Zn2SO [Cm] by MACE-MPA-0 (machine-learned potential) -> conventional cell volume (Z = 6) 379.1 Å³